First-principles data

- ZnNiTiO₄ (space group #74): r2SCAN+U conduction-band density-of-states effective mass 1.3 mₑ, 300 K effective density of conduction-band states NC 3.6e+19 per cm³, gap to the next-higher conduction band in the same spin channel 0.05 eV, hole mass 2.7 mₑ, hole density-of-states effective mass 4.9 mₑ, NV (300 K) 2.7e+20 per cm³
- Ra2Yb(BO3)2 (space group C2/m): r²SCAN PDOS(EF) of radium 6d orbitals per eV per atom of Ra 0.004, PDOS(EF) of ytterbium 5d orbitals per eV per atom of Yb 0.00, PDOS(EF) of ytterbium 4f orbitals per eV per atom of Yb 1.09, PDOS(EF) of boron 2p orbitals per eV per atom of B 0.001, PDOS(EF) of oxygen 2p orbitals per eV per atom of O 0.001